DFT results

- 3R-indium monoselenide, at a temperature of 300 K: r2SCAN+rVV10 median mean free path of heat carriers 79 nm, median group velocity of heat-carrying phonons 1.6 km s⁻¹, median τ_ph (heat carriers) 44 ps
- Ba₃MgSb₂O₉ (#164), at a temperature of 600 K: r²SCAN median mean free path of heat carriers 20 nm, median group velocity of heat-carrying phonons 3.3 km s⁻¹, median τ_ph (heat carriers) 5.7 ps
- CaMg₃O₄ (#65), at a temperature of 600 K: r²SCAN median mean free path of heat carriers 12 nm, median group velocity of heat-carrying phonons 5.2 km s⁻¹, median τ_ph (heat carriers) 1.9 ps
- Zn₃GaAlSe₆ (#146), at a temperature of 300 K: r²SCAN median mean free path of heat carriers 140 nm, median group velocity of heat-carrying phonons 2.1 km s⁻¹, median τ_ph (heat carriers) 62 ps
- Gd₂Si₂O₇ (gadolinium pyrosilicate) (#2), at a temperature of 600 K: r²SCAN median mean free path of heat carriers 3.4 nm, median group velocity of heat-carrying phonons 2.0 km s⁻¹, median τ_ph (heat carriers) 1.6 ps
- MgMnSe₂ (#160), at a temperature of 300 K: r2SCAN+rVV10 median mean free path of heat carriers 120 nm, median group velocity of heat-carrying phonons 2.2 km s⁻¹, median τ_ph (heat carriers) 58 ps
- BaCr4S7 (P21/c), at 300 K: r²SCAN median mean free path of heat carriers 6.3 nm, median group velocity of heat-carrying phonons 1.9 km s⁻¹, median τ_ph (heat carriers) 3.7 ps
- Ca₃Cu₂O₄Cl₂ (#139), at a temperature of 300 K: r²SCAN median mean free path of heat carriers 4.9 nm, median group velocity of heat-carrying phonons 3.0 km s⁻¹, median τ_ph (heat carriers) 2.0 ps
- niobium trisulfide-I (#2), at a temperature of 600 K: r2SCAN+rVV10 median mean free path of heat carriers 26 nm, median group velocity of heat-carrying phonons 2.9 km s⁻¹, median τ_ph (heat carriers) 8.1 ps
- CrZrO4 (P2/c), at 600 K: r2SCAN+U median mean free path of heat carriers 11 nm, median group velocity of heat-carrying phonons 4.0 km s⁻¹, median τ_ph (heat carriers) 2.4 ps
- NiTa₂Te₂O₁₀ (#2), at a temperature of 600 K: r2SCAN+U median mean free path of heat carriers 11 nm, median group velocity of heat-carrying phonons 2.6 km s⁻¹, median τ_ph (heat carriers) 4.4 ps
- orthorhombic perovskite sodium uranate(V), at a temperature of 300 K: r2SCAN+U median mean free path of heat carriers 15 nm, median group velocity of heat-carrying phonons 2.4 km s⁻¹, median τ_ph (heat carriers) 6.0 ps